- corundum-type Mg₄Ta₂O₉: PBE+D3 (remark: the highest of several in any direction) wavenumber of the LO mode at the zone centre 790 cm^-1